The dilute limit of Sb doping in Ru2Si (space group #62) was studied in DFT (r2SCAN) (remark: it replaces Si; with a chemical potential of -1.32 eV for the replaced atom), where its heat of solution from its element equals 0.69 eV.
A dilute Ni solute in Cu6Sn5 (space group C2/c) was studied in DFT (r2SCAN) (remark: it replaces Cu; with a chemical potential of 0.0 eV for the replaced atom), where its heat of solution from its element equals -0.62 eV.